Calculated properties

1. Mg3ZrCo8 [P3m1]: r²SCAN magnetic moment on the zirconium atom -0.42 μ_B
2. Sr$_{2}$Zn$_{2}$O$_{2}$SeS [#156], vacant O site, crystallographic site 1c: x/a = 2/3, y/b = 1/3, z/c = 0.94: DD-RSH-CAM (remark: further charges may be stable) charge-state transition level (+2/+1) referenced to the VBM 1.83 eV, charge-state transition level (+2/+1) under the CBM 2.16 eV, charge-state transition level (+1/0) referenced to the VBM 2.30 eV, charge-state transition level (+1/0) under the CBM 1.69 eV